Computed values

Formula & Space group & Method & Clamped-ion permittivity ε$_∞$ computed with the r2SCAN functional \\
\hline
Hg3 S2 Se4 Zn3 & I-42d, #122 & DFT (r2SCAN) & 8.25 \\